Simulation summary

Q: What does r2SCAN meta-GGA give for La₈CuIn₂ in C2/m, monoclinic?
A: The copper electric field gradient (V_zz) is 3.81 ×10²¹ V/m², the EFG asymmetry parameter η at the Cu site is 0.27, the Cu quadrupolar coupling constant C_Q (absolute value) is 20.2 MHz, the highest nuclear quadrupole resonance frequency of copper is 10.2 MHz, the indium electric field gradient (V_zz) is -5.96 ×10²¹ V/m² and the EFG asymmetry parameter η at the In site is 0.84.